Simulation summary

Within r2SCAN shifted to the HSE06 gap, Na₂O₁₂Te₄W (#15) is found to have a refractive index in the long-wavelength limit of 2.09, an ion-clamped dielectric constant of 4.36, a n(589 nm) of 2.16, a double refraction at long wavelengths of 0.094, a birefringence at 589 nm of 0.111 and a reciprocal dispersive power of 22.